Computed values

formula  symmetry  method  result
Pd6In5Ga  Cmmm  r²SCAN  interband imaginary permittivity ε″ at 3 eV 9.1; interband imaginary permittivity ε″ at 5 eV 7.2
Y₆CSe₃S₂  C2/m, No. 12  r²SCAN  interband imaginary permittivity ε″ at 3 eV 4.1; interband imaginary permittivity ε″ at 5 eV 6.8
CaRhAs  I4₁md, No. 109  r²SCAN  interband imaginary permittivity ε″ at 3 eV 6.4; interband imaginary permittivity ε″ at 5 eV 5.2
La₄NiTe₃  Cmmm, No. 65  r2SCAN+rVV10  interband imaginary permittivity ε″ at 3 eV 6.9; interband imaginary permittivity ε″ at 5 eV 9.2
YNiCu₂  Cmcm, No. 63  r²SCAN  interband imaginary permittivity ε″ at 3 eV 12; interband imaginary permittivity ε″ at 5 eV 6.4
NbPd₂Se₃  P2₁/m, No. 11  r2SCAN+rVV10  interband imaginary permittivity ε″ at 3 eV 13; interband imaginary permittivity ε″ at 5 eV 6.8
TiMoP  P-62m  r²SCAN  interband imaginary permittivity ε″ at 0.5 eV 35; interband imaginary permittivity ε″ at 0.75 eV 30; interband imaginary permittivity ε″ at 1 eV 21; interband imaginary permittivity ε″ at 1.25 eV 27; interband imaginary permittivity ε″ at 1.5 eV 26; interband imaginary permittivity ε″ at 2 eV 40
ZrTaMoIr  F4̄3m, No. 216  r²SCAN  interband imaginary permittivity ε″ at 3 eV 28; interband imaginary permittivity ε″ at 5 eV 14
MoPd₆Ag  P4/mmm, No. 123  r²SCAN  interband imaginary permittivity ε″ at 3 eV 17; interband imaginary permittivity ε″ at 5 eV 5.6
CaAgAu₂Zn₄  R3̄m, No. 166  r²SCAN  interband imaginary permittivity ε″ at 0.5 eV 73; interband imaginary permittivity ε″ at 0.75 eV 54; interband imaginary permittivity ε″ at 1 eV 31; interband imaginary permittivity ε″ at 1.25 eV 23; interband imaginary permittivity ε″ at 1.5 eV 18; interband imaginary permittivity ε″ at 2 eV 14
Zr₂Pt₉Sn  P4/mmm, No. 123  r²SCAN  interband imaginary permittivity ε″ at 3 eV 23; interband imaginary permittivity ε″ at 5 eV 9.9
Nb₂CrSi₂  P4/mbm, No. 127  r²SCAN  interband imaginary permittivity ε″ at 3 eV 17; interband imaginary permittivity ε″ at 5 eV 11
VRuRhZn  F4̄3m, No. 216  r²SCAN  interband imaginary permittivity ε″ at 3 eV 27; interband imaginary permittivity ε″ at 5 eV 8.5
Zr₅Sb₄  P6₃/mcm, No. 193  r²SCAN  interband imaginary permittivity ε″ at 0.5 eV 47; interband imaginary permittivity ε″ at 0.75 eV 54; interband imaginary permittivity ε″ at 1 eV 45; interband imaginary permittivity ε″ at 1.25 eV 34; interband imaginary permittivity ε″ at 1.5 eV 28; interband imaginary permittivity ε″ at 2 eV 14
Pt₁₂AuSb₃  P4/mmm, No. 123  r²SCAN  interband imaginary permittivity ε″ at 3 eV 19; interband imaginary permittivity ε″ at 5 eV 7.9
HfZr₃C₃N  R3m, No. 160  r²SCAN  interband imaginary permittivity ε″ at 0.5 eV 30; interband imaginary permittivity ε″ at 0.75 eV 19; interband imaginary permittivity ε″ at 1 eV 10; interband imaginary permittivity ε″ at 1.25 eV 9.5; interband imaginary permittivity ε″ at 1.5 eV 7.5; interband imaginary permittivity ε″ at 2 eV 6.5